r2SCAN predicts that La2CoIn (space group P4/mmm) has an absorptive part of the interband relative permittivity at 3 eV of 12 and an absorptive part of the interband relative permittivity at 5 eV of 5.8.

HISS gives a (11-20) slab of ScYCSe (space group R3m) (film 3.6 angstroms in thickness) a VBM depth below vacuum of 4.30 eV.

r2SCAN predicts that Ba9Ge4O (space group I4/m) has a Ba RMS displacement per axis at 298 K of 0.150 Å, a Ge RMS displacement per axis at 298 K of 0.127 Å and an O RMS displacement per axis at 298 K of 0.121 Å.

r2SCAN predicts that YCeN2 (space group R-3m) has a total magnetic moment per atom of 0.00 μB per atom.

r2SCAN predicts that Cd(IO3)F (space group P212121) has a number of 2p electrons per fluorine atom in filled states of 5.7 and an occupied F 2p band centre relative to the VBM of -2.46 eV.

r2SCAN predicts that a neutral Cd-on-Cl antisite in CsScCdCl6 (space group P312) (27-atom cell, from the pure elements) has an energy of formation of 4.49 eV.

PBEsol gives NaCaP (space group P-62m) a directionally averaged hole effective mass (harmonic mean) of 0.438 m_0, a G_VRH of 33.24 GPa, an aggregate Young's modulus Y (VRH) of 80.19 GPa, a c11 of 85.28 GPa and a c12 of 24.42 GPa.

r2SCAN gives Cu3LiK2F12 (space group C2) an electron mass 17° off the ab-plane normal of 6.5 m_0 and a conduction-band effective mass along b of 23 m_0.